Formula, Symmetry, System, Theory, Result, experiment
ScWC2, R-3m, -, r²SCAN, density 9.46 g/cc; E_compound − E_competing phases -18 meV atom⁻¹; cohesive energy of the solid 7.28 eV per atom; total density of states (TDOS) at EF 0.40 per eV per atom, -
Sn2PbSeTe2, P-3m1, -, PET-OMAD-S (machine-learned potential), arithmetic mean of the Voigt and Reuss shear moduli 23.24 GPa; E_Hill 59.33 GPa; C11 74.48 GPa; C12 23.67 GPa; C13 35.77 GPa; C33 58.28 GPa, -
pyrochlore La2Ce2O7, -, -, r²SCAN, magnetic moment per atom 0.0 Bohr magnetons per atom, -
zinc-blende ZnS, "F-43m, No. 216", (001) plane strained biaxially by +2.4%, PBEsol, calculated bandgap 1.9 eV, "unstrained ZnS (zinc blende, F-43m): band gap = 3.7 eV"